Computed values

We ran r2SCAN+rVV10 on MgSiN2 (100) covered by MoC (11-20) and found that its shortest distance across the interface is 1.90 angstrom and its interface dipole potential is 0.93 eV.
When Fd-3m LaNi2(111) on Pmmn TaNi3(100) is calculated with r2SCAN+rVV10, the shortest distance across the interface is 2.51 angstrom.
We ran r2SCAN+rVV10 on Im-3m Li(111) on R-3m YOF(0001) and found that its shortest distance across the interface is 1.86 angstrom and its interface dipole potential is 1.14 eV.
When LaScO3 (001) covered by RuAl (110) is calculated with r2SCAN+rVV10, the shortest distance across the interface is 1.90 angstrom and the interface dipole potential is 1.78 eV.
We ran r2SCAN+rVV10 on I-42d SiO2(101) on P63/mmc MgMoN2(0001) and found that its shortest distance across the interface is 1.96 angstrom.
We ran r2SCAN+rVV10 on zinc-blende BN (111)A covered by Ag (111), lattice match 4 and found that its shortest distance across the interface is 2.14 angstrom.
When I-42d SiO2(110) on I-42d CuInS2(101) is calculated with r2SCAN+rVV10, the shortest distance across the interface is 2.01 angstrom.
When Fm-3m Ir2P(110) on P21/c Ca3WO6(010) is calculated with r2SCAN+rVV10, the shortest distance across the interface is 1.98 angstrom and the interface dipole potential is 1.09 eV.
When P41212 SiO2(101) on P42/mnm SnO2(101), fit 3 is calculated with r2SCAN+rVV10, the shortest distance across the interface is 1.65 angstrom.
We ran r2SCAN+rVV10 on I4mm Pb2ZrTiO6(100) [perovskite (110)] on Pnma Na2S5(110) and found that its shortest distance across the interface is 2.28 angstrom.
When GaF3 (0001) covered by LiPd (0001) is calculated with r2SCAN+rVV10, the shortest distance across the interface is 1.88 angstrom.
We ran r2SCAN+rVV10 on PtS2 (0001) covered by Ni3Ge (100) and found that its shortest distance across the interface is 2.07 angstrom and its interface dipole potential is -0.395 eV.